Simulation summary

compound; symmetry; method; result
NiInTeO6; P4_2nm; r2SCAN+U shifted to the HSE06 gap; "calculated onset above band gap 0.08 eV; onset of direct absorption at 10 per μm 1.82 eV; direct absorption at 589 nm 26 per μm; efficiency of an ideal solar cell 0.5 μm thick by direct absorption 26.4 %"
C40 NbGe2(10-10)/cubic InP(110); -; r2SCAN+rVV10; "shortest distance across 2.37 Å; interface dipole -0.85 eV"